Calculated properties

r²SCAN+rVV10 run on Hf2TeS3 in C2/m finished: total magnetic moment per atom = 0.0 Bohr magnetons per atom
r²SCAN+rVV10 run on UCu₂Rb₂Se₄ in #12 finished: maximum local spin magnetic moment μ_spin within a sphere = 2.04 Bohr magnetons
r²SCAN+rVV10 and r²SCAN run on TaCsI₆ in #15 finished: strongest IR peak position = 147 cm⁻¹, integrated intensity of the strongest infrared absorption band = 370 km/mol, total infrared absorption intensity = 1354 km/mol, ωLO,max = 179 cm⁻¹
hybrid DFT (HSE06) run on PtK₂I₄Cl₂ in #12 finished: calculated smallest direct band-gap energy Eg,dir = 1.55 eV, calculated band gap including spin-orbit coupling = 1.26 eV, calculated minimum vertical band gap in the presence of SOC = 1.54 eV
r²SCAN+rVV10 run on Tl2CeAg2S4 in C2/m finished: elastic stiffness constant C44 = 15.2 GPa, elastic stiffness constant C55 = 16.1 GPa, elastic stiffness constant C66 = 23.6 GPa, elastic stiffness constant C15 = 1.0 GPa, elastic stiffness constant C25 = 2.7 GPa, elastic stiffness constant C35 = 2.5 GPa
r²SCAN+U shifted to the HSE06 gap run on UTlCsBr₆ in #163 finished: lowest photon energy with direct absorption coefficient α_dir ≥ 1 μm⁻¹ = 3.70 eV, calculated absorption onset relative to the band gap = 0.73 eV, lowest photon energy with direct absorption coefficient α_dir ≥ 10 μm⁻¹ = 4.06 eV, α_direct at λ = 589 nm = 0.00 per μm, limiting efficiency of a 0.5-micrometre-thick solar cell based on the direct absorption spectrum = 1.3 %
DFT (r2SCAN) run on InHf₃CN in #164 finished: partial DOS of Hf 5d states at EF per eV and Hf atom = 0.47, partial DOS of In 5s states at EF per eV and In atom = 0.020, partial DOS of In 5p states at EF per eV and In atom = 0.13, partial DOS of C 2p states at EF per eV and C atom = 0.033, partial DOS of N 2p states at EF per eV and N atom = 0.12
MACE-MPA-0 (machine-learned potential) run on ZnNiY₂ in #123 finished: lowest zone-center optical phonon frequency (negative if imaginary) = 77.13 cm⁻¹
hybrid DFT (HSE06) run on Na2Ce(CO3)(PO4) in P21/m finished: calculated energy band gap = 4.5 eV
DFT (r2SCAN) run on ZnAl0.75Ga1.25O4 in Fd-3m, random alloy finished: ΔE_mix = 5.5 meV per atom, interaction parameter Ω = 0.082 eV per shared site, mass density = 5.63 g/cc, excess volume over the linear Vegard interpolation between end members = 0.0 %
DFT (r2SCAN) run on raspite (PbWO4) in P21/c finished: optical permittivity ε_opt = 4.71, ionic dielectric constant ε_ion = 18.2, refractive index = 2.17, double refraction = 0.052, reflectance R (hν < Eg) = 0.136, electronic polarisability = 12.0 Å³ per formula unit [experiment: refractive index 2.27 (raspite, at 589 nm); PbWO4 (I41/a): electronic permittivity 4.3 (single crystal, in the basal plane, 293 K, infrared reflectivity oscillator fit); PbWO4 (stolzite, I41/a): size of the birefringence 0.08 (at 589 nm)]
DFT (r2SCAN) run on CuLa₂Ge₃ in #187 finished: partial DOS of La 5d states at EF per eV and La atom = 0.53, partial DOS of La 4f states at EF per eV and La atom = 0.069, partial DOS of Cu 3d states at EF per eV and Cu atom = 0.086, partial DOS of Ge 4s states at EF per eV and Ge atom = 0.039, partial DOS of Ge 4p states at EF per eV and Ge atom = 0.23
r²SCAN + spin-orbit coupling run on NaKCsH₃ in #11 finished: hole-band spin splitting = 0.00 meV, VB spin-splitting coefficient α = 0.00 eV Å, conduction-band spin splitting = 0.00 meV, coefficient α of the linear-in-k spin splitting in the conduction band = 0.00 eV Å
DFT (r2SCAN) run on V2Pd8Si in Immm finished: resistivity–mean free path product along the worst axis = 41.0 ×10⁻¹⁶ Ω m²
DFT (r2SCAN) run on MoRuPdO₆ in #149 finished: max. atomic moment = 0.80 Bohr magnetons, Js = 0.00 T, absolute DOS spin polarization at EF = 100 %
DFT (LDA) run on Y2Pb in P4/nmm finished: V/N = 28 Å3/atom